We ran r²SCAN+rVV10 on Tl2O2BrCl in Pmm2, orthorhombic and found that its mean atomic volume is 21.9 Å3/atom. We ran r2SCAN on LaCoNi in P-6m2 and found that its EFG Vzz (La) is -7.51 ×10²¹ V/m², its asymmetry parameter η of the La EFG tensor is 0.22, its absolute value of the nuclear quadrupole coupling constant of lanthanum is 37.4 MHz, its frequency of the uppermost La NQR line is 7.97 MHz, its EFG Vzz (Co) is 1.03 ×10²¹ V/m² and its asymmetry parameter η of the Co EFG tensor is 0.68. We ran r²SCAN+U+rVV10 on K5MnCl8 in Cmmm and found that its avg. Bader charge (K) is 0.86 e, its avg. Bader charge (Mn) is 1.63 e and its avg. Bader charge (Cl) is -0.74 e. When Co4Al in I4/m is calculated with r2SCAN, the second-order elastic constant C11 is 259 GPa, the second-order elastic constant C12 is 128 GPa, the second-order elastic constant C13 is 159 GPa, the second-order elastic constant C33 is 240 GPa, the second-order elastic constant C44 is 132 GPa and the second-order elastic constant C66 is 109 GPa. When tin carbide (Sn7C) in Pm, monoclinic is calculated with SevenNet-l3i5 (machine-learned potential), the mean atomic volume is 30.4 Å3/atom. When cesium tungsten fluoride (CsWF6) in C2/c, monoclinic is calculated with r²SCAN+U, the formation energy is -2.96 eV atom⁻¹. In the lab, CsWF6 (phase not stated) shows a formation enthalpy of -2253 kJ/mol (single crystal). We ran r2SCAN on RbErP2O7 in P21/c, monoclinic and found that its energy separation ΔE to the next valence band is 0.00 eV. When ZrCo4Sn intermetallic in F-43m, cubic is calculated with r2SCAN, the CIE 1976 lightness is 82, the a* (CIELAB colour) is 3, the CIELAB b* (+ yellow, − blue) is 4 and the chroma (C*ab) is 5. When NdFe3(BO3)4 in R32 is calculated with r²SCAN+U (remark: 4f levels left out), the E_hull is 15 meV/atom, the D_calc is 4.45 g/cc and the total magnetic moment without the 4f contribution is 0.00 μB per formula unit. We ran r2SCAN on lanthanum platinum germanide (La7Pt2Ge2) in Imm2, orthorhombic and found that its g(EF) is 0.80 per eV per atom. When calcium platinum vanadium oxide (CaPtV2O8) in P-3m1, trigonal is calculated with r2SCAN, the incompressibility is 93 GPa. When holmium rhodium tin silicide (Ho3Rh9Sn3Si2) in P-62m, hexagonal is calculated with r2SCAN, the electron-phonon interaction constant λel-ph is 0.20, the percentage of the electron-phonon coupling constant λ from the three lowest branches is 39 %, the Tc (superconducting, no 4f moments) is 0.00 K, the anisotropic superconducting Tc neglecting 4f magnetic moments is 0.00 K, the electronic specific heat coefficient γ including electron-phonon enhancement is 8.5 mJ/(K² mol of formula units) and the density of states at the Fermi level for both spins is 0.18 per eV per atom.